DFT results

PET-OMAD-S (machine-learned potential) predicts that MgCdZn4S6 in P3m1 has a volume of the conventional unit cell (Z = 1) of 247.7 Å³.

r2SCAN+D3(BJ)-ATM predicts that MgHf2In3 in P4/mmm has a conventional cell volume (Z = 1) of 128.5 Å³ and a volume per atom of 21.42 Å³.

PBEsol predicts that BaAgN in C2/c has a unit cell volume (Z = 12) of 790.5 Å³ and a volume per atom of 21.96 Å³.

PBEsol predicts that Sr5N2SeS in Cm has a volume of the conventional unit cell (Z = 2) of 452.9 Å³ and a volume per atom of 25.16 Å³.

r2SCAN gives Zr3MoN5 in P21/m a cell volume of 453.6 Å³ and a number of atoms in the cell of 36.

PET-OMat-S+D3(BJ) (machine-learned potential) predicts that Zr3Si3N8 in C2 has a conventional cell volume of 330.4 Å³ and a number of formula units Z of 2.

TM gives SiGe in I213 (remark: doubtful: the cell isn't fully relaxed) a unit-cell volume of 302.8 Å³ and a number of formula units Z of 8.

PET-OMat-S (machine-learned potential) predicts that In2GaAl3As6 in Cm has a cell volume V (Z = 2) of 611.2 Å³ and a volume per atom of 25.47 Å³.

PBE+U gives Na2Co3PdO6 in C2/m a unit cell volume of 348.7 Å³, a number of atoms in the cell of 24 and a volume per atom of 14.53 Å³.

PBE+D3 predicts that NaAgLi2S2 in P-4m2 has a cell volume of 108.3 Å³ and a number of formula units Z of 1.

r2SCAN+D3(BJ)-ATM gives BaSrAsBr in R3m a cell volume V (hexagonal axes) of 425.0 Å³ and a number of formula units Z of 3.

r2SCAN+rVV10 predicts that Mn3Cl8 in C2/m has a volume of the unit cell of 501.4 Å³, a number of atoms in the cell of 22 and a volume per atom of 22.79 Å³.

PBEsol predicts that Cu4Pt4Au in Imm2 has a unit cell volume (18 atoms) of 246.9 Å³ and a volume per atom of 13.71 Å³.

r2SCAN+rVV10 gives Zr2Te3F2 in P-6m2 a volume of the unit cell (7 atoms) of 163.7 Å³ and a volume per atom of 23.38 Å³.

PBE predicts that spinel Sc2MnSe4 has a volume of the unit cell of 1382 Å³ and a number of atoms in the cell of 56.

r2SCAN predicts that PbSc2O4 in Cmcm has a volume of the conventional unit cell of 363.4 Å³, a number of atoms in the cell of 28 and a volume per atom of 12.98 Å³.